## Na8Sb2Se (Immm)
r2SCAN+rVV10 shifted to the HSE06 gap results
refractive index in the long-wavelength limit: 2.61
high-frequency dielectric constant ε∞: 6.80
refractive index n (λ = 589 nm): 3.04
static electronic birefringence: 0.114
birefringence at 589 nm: 0.103
direct absorption edge (α = 1 μm⁻¹): 1.23 eV

## Sr2GaSiP (P2_1/m), Sr monovacancy, 2e site (0.18, 0.25, 0.4)
HSE06 hybrid DFT results
remark: further charges may be stable
(0/−2) level relative to the valence band maximum: 0.39 eV
(0/−2) level's depth below the conduction band minimum: 0.05 eV